| formula | space group | functional | result |
|---|---|---|---|
| tetragonal TiZr₂N₂O | I4/mmm | GGA-PBEsol | volume of the unit cell (Z = 2) 133.5 Å³; volume per atom 11.12 Å³ |
| cubic Ti₃Te | Pm3̄m | OFR2 | volume of the unit cell (Z = 1) 69.16 Å³ |
| orthorhombic AgNb₂ | Fmmm | GGA-PBEsol | volume of the unit cell (Z = 4) 205.3 Å³ |
| WNbS4 | P-6m2 | LDA | volume of the unit cell 106.4 Å³; number of atoms in the cell 6 |
| 4H-Ag | P63/mmc | MACE-MPA-0 (machine-learned potential) | volume of the unit cell (4 atoms) 72.10 Å³ |
| hexagonal BiHgSr | P6̄m2 | r²SCAN | volume of the unit cell (Z = 1) 100.9 Å³ |
| α-AgGaO2 | R-3m | GGA-PBEsol | volume of the unit cell (hexagonal axes) 142.9 Å³; number of atoms in the cell 12 |
| BiTaSe4 | P-6m2 | PBE+D3(BJ) | volume of the unit cell (Z = 1) 144.9 Å³ |